Calculated properties

Crystal  Symmetry  Method  Refractive index along the a axis at 589 nm  Refractive index along the b axis at 589 nm  Refractive index at 589 nm for light polarized along c
orthorhombic ordered Ba0.5Sr0.5Si2  Pnma, orthorhombic  r²SCAN shifted to the HSE06 gap  3.96  4.62  4.58